r2SCAN+rVV10 and r2SCAN run on Bi(HSeO3)(SeO3) (Cc) finished: maximum thickness-shear electromechanical coupling coefficient k² = 1.5 %, maximum effective transverse piezoelectric coefficient e31,f = 0.60 C/m², energy-harvesting figure of merit FOM_max = 3.5 GPa
r2SCAN run on Zr2Pd2GaSb (I-42d) finished: maximum thickness-shear electromechanical coupling coefficient k² = 0.7 %, maximum effective transverse piezoelectric coefficient e31,f = 0.31 C/m², energy-harvesting figure of merit FOM_max = 0.48 GPa
r2SCAN+rVV10 and r2SCAN run on ordered Mg0.5Cd0.5Te (Pmn21) finished: maximum thickness-shear electromechanical coupling coefficient k² = 1.4 %, maximum effective transverse piezoelectric coefficient e31,f = 0.19 C/m², energy-harvesting figure of merit FOM_max = 0.5 GPa
r2SCAN+U and HSE06 run on TaMoO4 (I41md) finished: maximum thickness-shear electromechanical coupling coefficient k² = 6.6 %, maximum effective transverse piezoelectric coefficient e31,f = 1.84 C/m², energy-harvesting figure of merit FOM_max = 12.0 GPa
r2SCAN+rVV10 and r2SCAN run on La3MgAlSe7 (P63) finished: maximum thickness-shear electromechanical coupling coefficient k² = 19.3 %, maximum effective transverse piezoelectric coefficient e31,f = 1.34 C/m², energy-harvesting figure of merit FOM_max = 8.7 GPa
r2SCAN+U and HSE06 run on NiIn2GeO6 (R3) finished: maximum thickness-shear electromechanical coupling coefficient k² = 3.0 %, maximum effective transverse piezoelectric coefficient e31,f = 0.43 C/m², energy-harvesting figure of merit FOM_max = 1.8 GPa
r2SCAN run on BaSr3Zr4O12 (Pm) finished: maximum thickness-shear electromechanical coupling coefficient k² = 0.3 %, maximum effective transverse piezoelectric coefficient e31,f = 0.43 C/m², energy-harvesting figure of merit FOM_max = 0.48 GPa
r2SCAN run on Cu2ZnSiTe2Se2 (Fmm2) finished: maximum thickness-shear electromechanical coupling coefficient k² = 0.2 %, maximum effective transverse piezoelectric coefficient e31,f = 0.10 C/m², energy-harvesting figure of merit FOM_max = 0.1 GPa
r2SCAN+rVV10 and r2SCAN run on Cu2MoSe4 (I-42m) finished: maximum thickness-shear electromechanical coupling coefficient k² = 0.5 %, maximum effective transverse piezoelectric coefficient e31,f = 0.08 C/m², energy-harvesting figure of merit FOM_max = 0.08 GPa
r2SCAN run on Hf3SnO8 (P2) finished: maximum thickness-shear electromechanical coupling coefficient k² = 0.9 %, maximum effective transverse piezoelectric coefficient e31,f = 0.50 C/m², energy-harvesting figure of merit FOM_max = 1.4 GPa
r2SCAN run on BaMg3GeN4 (Cm) finished: maximum thickness-shear electromechanical coupling coefficient k² = 1.2 %, maximum effective transverse piezoelectric coefficient e31,f = 0.49 C/m², energy-harvesting figure of merit FOM_max = 1.8 GPa